First-principles data

Compound & Symmetry & System & Method & Remark & Result \\
\hline
NpBr3F & Ima2 & - & r2SCAN+rVV10 & - & magnetization 0.25 T \\
Ru$_{3}$FeMg$_{6}$ & R32 & double counting: fixed, bands: pbesol, kelvin: 600 & PBEsol+DMFT at 600 K with a fixed double counting & - & percentage of magnetic-ion-derived states at the poorer edge of the DMFT gap E$_{g}$, reported as 0 if E$_{g}$ is zero or set by a wide band 0.00 % \\
MnSrSbO$_{6}$ & P312 & - & r2SCAN+U & - & plasma frequency 0.61 eV; rms Fermi velocity ⟨v_F²⟩^(1/2) 0.64 ×10⁵ m/s; ρ·λ 91.2 ×10⁻¹⁶ Ω m²; lowest free-carrier plasma energy 0.57 eV; maximum plasma frequency 0.68 eV; resistivity–mean free path product along the best axis 78.7 ×10⁻¹⁶ Ω m² \\
tetragonal spinel cadmium manganite & - & at a temperature of 600 K & r2SCAN+U & - & third-order force as a percentage of the second-order force for classical thermal displacements 24; 100 × τ$_{4ph}$⁻¹/τ$_{total}$⁻¹ for heat-carrying modes 12; coherence contribution to lattice thermal conductivity in percent 15 \\
InCa$_{2}$SbO$_{6}$ & C2/m & - & r²SCAN & - & shear modulus μ 69.4 GPa; Young's modulus 182 GPa; Poisson's ratio ν 0.31; mass density 5.42 g cm⁻³; bulk modulus B 158 GPa; universal anisotropy index (5G_V/G$_{R}$ + K$_{V}$/K$_{R}$ − 6) 0.35 \\
RbMgPuSe3 & Cmcm & - & r2SCAN+rVV10 & - & m$_{e}$* (DOS) 15 mₑ; effective density of states in the conduction band at room temperature 1.4e+21 cm⁻³; E(next same-spin CB) − E(lowest CB) 0.10 eV; hole density-of-states effective mass 27 mₑ; valence-band effective DOS at room temperature 3.5e+21 cm⁻³; spacing between the uppermost valence band and the next one of like spin 0.00 eV \\
Fm-3m PbS(100) on Fm-3m K2PtCl6(100) & - & - & r2SCAN+rVV10 with HSE06 band edges & - & valence band offset ΔE$_{v}$ (positive if lower in K$_{2}$PtCl$_{6}$) 2.21 eV \\
NiAs-type SnPt & P6$_{3}$/mmc & - & PET-OMat-S (machine-learned potential) & without LO-TO splitting & highest Γ-point phonon frequency 180 1/cm \\
C$_{8}$H$_{10}$K$_{2}$O$_{10}$ & P2$_{1}$/c & - & r2SCAN+rVV10 & - & energy above hull (E$_{hull}$) 117 meV atom⁻¹; cohesive energy E$_{c}$ 4.82 eV atom⁻¹; mass density 1.99 g cm⁻³ \\
B2 ZnNd & - & - & r²SCAN & - & formation enthalpy -0.34 eV atom⁻¹ \\
(101)-oriented Y$_{2}$Sb surface & P4/nmm & 11.7 Å thick & PBEsol & - & theoretical E$_{gap}$ 0.00 eV \\
calcium chromate (CaCrO$_{4}$) & Cmcm & - & r²SCAN & - & electron polaron coupling constant α 7.08; Fröhlich polaron coupling constant for holes 6.44; average LO phonon energy 47 meV \\
Fe2Co3Ni2 & C2/m & - & r2SCAN+SOC & - & orbital contribution to the Ni magnetic moment with spins oriented along [1 0 −0.38] 0.047 μ_B; orbital moment μ$_{L}$ of Ni for b-axis magnetisation 0.044 μ_B \\
Ta2AlC MAX phase & P63/mmc & - & PBE & - & formation enthalpy -0.54 eV atom⁻¹ \\
Pb2GeSi & P3m1 & - & r²SCAN & - & formation enthalpy 0.33 eV atom⁻¹ \\
Au$_{8}$La$_{2}$SrBa & Immm & - & vdW-DF3-opt2 & - & D(E) averaged from about 0.4 eV below to about 0.4 eV above E$_{F}$ 0.563 states/eV per atom \\